Cs2SnBr2F4 in I4/mmm, No. 139; HSE; calculated minimum vertical gap between the valence and conduction bands 4.85 eV; calculated band gap including spin-orbit coupling 4.73 eV; calculated min. direct gap (incl. SOC) 4.73 eV
Ba4SnO6 in R-3c; HSEsol; calculated minimum vertical gap between the valence and conduction bands 4.19 eV; calculated band gap including spin-orbit coupling 4.18 eV; mass density 6.61 g/cm3; E_compound − E_competing phases 27 meV atom⁻¹
GaHfMoO6 in P42nm, No. 102; r²SCAN+U; calculated minimum vertical gap between the valence and conduction bands 2.02 eV; calculated band gap including spin-orbit coupling 1.96 eV
Rb2PbU3O12 in R-3m; HSE; calculated minimum vertical gap between the valence and conduction bands 3.11 eV; calculated band gap including spin-orbit coupling 2.89 eV; calculated min. direct gap (incl. SOC) 2.94 eV
BaH2S8 in P-1, No. 2; HSE; calculated minimum vertical gap between the valence and conduction bands 3.15 eV; calculated band gap including spin-orbit coupling 2.95 eV
Cu3O2(SO4) in P21, No. 4; r²SCAN+U; calculated minimum vertical gap between the valence and conduction bands 1.33 eV
AgZrGe2O7 in C2; HSE; calculated minimum vertical gap between the valence and conduction bands 2.21 eV
Cs2CaYbP2 in P-4m2, No. 115; HSE; calculated minimum vertical gap between the valence and conduction bands 1.50 eV; calculated band gap including spin-orbit coupling 0.90 eV; calculated min. direct gap (incl. SOC) 0.93 eV
Na2BiAuCl6 in P1, No. 1; HSE; calculated minimum vertical gap between the valence and conduction bands 4.40 eV; calculated band gap including spin-orbit coupling 3.22 eV; calculated min. direct gap (incl. SOC) 3.30 eV
Ga2TeS2 in Cc, No. 9; HSE; calculated minimum vertical gap between the valence and conduction bands 1.39 eV; calculated band gap including spin-orbit coupling 1.32 eV; calculated min. direct gap (incl. SOC) 1.38 eV
SrLa3MgGaO8 in Amm2; HSE; calculated minimum vertical gap between the valence and conduction bands 4.51 eV; calculated band gap including spin-orbit coupling 4.28 eV; mass density 6.44 g/cm3; E_compound − E_competing phases 37 meV atom⁻¹
CsInBrCl in R3m; HSE; calculated minimum vertical gap between the valence and conduction bands 3.60 eV; calculated band gap including spin-orbit coupling 3.45 eV
FeGeOTe in P212121, No. 19; HSE; calculated minimum vertical gap between the valence and conduction bands 0.20 eV; calculated band gap including spin-orbit coupling 0.15 eV
weberite-type Ag2Te2O7; HSE; calculated minimum vertical gap between the valence and conduction bands 0.70 eV
LaYTiO5 in Pnma, No. 62; r²SCAN; calculated minimum vertical gap between the valence and conduction bands 4.07 eV
MgAgAs-type ScAuSn; GW (G₀W₀@HSE06); calculated minimum vertical gap between the valence and conduction bands 1.67 eV; quasiparticle weight at the valence band maximum 0.76; QP weight at the CBM 0.77; calculated min. direct gap (incl. SOC) 1.56 eV
Cs3SbF6 in R3, No. 146; HSE; calculated minimum vertical gap between the valence and conduction bands 5.96 eV; calculated band gap including spin-orbit coupling 5.81 eV; calculated min. direct gap (incl. SOC) 5.92 eV
CsRbCuAs in Ama2, No. 40; r²SCAN+rVV10; calculated minimum vertical gap between the valence and conduction bands 1.40 eV
Ba2UVO6 in R-3m; r²SCAN+U; calculated minimum vertical gap between the valence and conduction bands 1.43 eV; calculated band gap including spin-orbit coupling 0.92 eV
triclinic CuWO4 in P-1, on the r2SCAN structure; HISS; calculated minimum vertical gap between the valence and conduction bands 4.54 eV
ordered Mg0.5Hg0.25Cd0.25Te in R3m, No. 160; HSE; calculated minimum vertical gap between the valence and conduction bands 1.30 eV
CsBiZn2Cl8 in R-3; HSE; calculated minimum vertical gap between the valence and conduction bands 4.58 eV; calculated band gap including spin-orbit coupling 3.47 eV; calculated min. direct gap (incl. SOC) 3.47 eV
Na3Mn2InS6 in P-1; HSE; calculated minimum vertical gap between the valence and conduction bands 1.70 eV
LiSrPdF6 in C2; HSE; calculated minimum vertical gap between the valence and conduction bands 2.65 eV